Simulation summary

Crystal; Space group; Theory; Cell volume (hexagonal axes, 24 atoms) [Å³]
LaBr₃; R-3; DFT (LDA); 902.0